formula  symmetry  case  functional  result
Sr3CaF8  I4/mmm  electrons  r²SCAN with spin–orbit coupling  peak τ-scaled power factor σS²/τ at room temperature 3.1 ×10¹⁰ W/(m K² s); peak τ-scaled power factor σS²/τ at 600 K 8.5 ×10¹⁰ W/(m K² s); peak τ-scaled power factor σS²/τ at 900 K 15 ×10¹⁰ W/(m K² s)
FeTeS  Pmn21  -  r²SCAN with spin–orbit coupling  valence-band spin splitting Δv 12 meV; spin splitting of the conduction band 12 meV